Computed values

* PtGa (Pm-3m): vdW-DF2 cell volume 34.50 Å³, number of atoms in the cell 2, volume per atom 17.25 Å³
* monoclinic Ca3Te2S (C2/c): r2SCAN+rVV10 unit cell volume (Z = 4) 693.6 Å³
* tetragonal LaSr2NbO6 (P4/mmm): r2SCAN unit cell volume 161.4 Å³, number of formula units Z 1
* cubic Ti3AlO (Pm-3m): r2SCAN unit-cell volume 69.25 Å³, number of atoms in the cell 5
* TiTaTe4 (P-3m1): rev-vdW-DF2 volume of the conventional unit cell 159.6 Å³, number of formula units Z 1
* tetragonal TiTaAl2 (P4/mmm): PBEsol unit cell volume 64.02 Å³, number of atoms in the cell 4, volume per atom 16.01 Å³
* orthorhombic Hg3MgS2Se2 (Cmm2): PET-MAD-S 1.6 (machine-learned potential) unit cell volume (16 atoms) 432.6 Å³
* orthorhombic Ti2NbP (Cmcm): PBEsol volume of the unit cell 242.6 Å³, number of formula units Z 4, volume per atom 15.16 Å³
* 4H-Ge (P63/mmc): PBE unit cell volume 190.9 Å³, number of atoms in the cell 8
* La3Ta2N5O2 (I4/mmm): r2SCAN volume of the unit cell (24 atoms) 342.5 Å³
* tetragonal Cr4GeS8 (I-4m2): r2SCAN unit cell volume 480.0 Å³, number of formula units Z 2
* rock-salt lanthanum monosulfide: PBE cell volume V 203.1 Å³, number of atoms in the cell 8
* monoclinic zinc pyroarsenate (Zn2As2O7) (C2/m): r2SCAN+rVV10 volume of the conventional unit cell 258.5 Å³, number of atoms in the cell 22
* LaHgGa (P-6m2): SevenNet-0 (machine-learned potential) volume of the unit cell 76.92 Å³, number of formula units Z 1
* gamma-gallium selenide (R3m): rev-vdW-DF2 cell volume (hexagonal axes, 12 atoms) 298.5 Å³, volume per atom 24.88 Å³
* trigonal Ta3Te4S2 (P3m1): r2SCAN+rVV10 cell volume V (9 atoms) 227.7 Å³, volume per atom 25.30 Å³
* SrCd3Br8 (R-3m): r2SCAN+rVV10 unit cell volume (hexagonal axes) 1104 Å³, number of formula units Z 3, volume per atom 30.67 Å³
* tetragonal MgZn4STe4 (I-4): r2SCAN+D3(BJ) unit cell volume (20 atoms) 538.8 Å³, volume per atom 26.94 Å³
* rhombohedral SrCaO2 (R-3m): r2SCAN cell volume V (hexagonal axes) 185.2 Å³, number of formula units Z 3, volume per atom 15.43 Å³
* monoclinic Ga3P4 (Cm): r2SCAN+rVV10 cell volume (140 atoms) 2815 Å³, volume per atom 20.11 Å³
* tetragonal Mn3FeCo4As2 (I4/mmm): r2SCAN cell volume (Z = 2) 265.0 Å³
* Be5Ti (P6/mmm): SevenNet-l3i5 (machine-learned potential) volume of the conventional unit cell 55.63 Å³, number of formula units Z 1
* monoclinic CuPtSe4 (C2/m): r2SCAN+rVV10 volume of the conventional unit cell (12 atoms) 231.7 Å³
* monoclinic AsSeS (P2_1/c): r2SCAN+D4 unit cell volume 303.4 Å³, number of atoms in the cell 12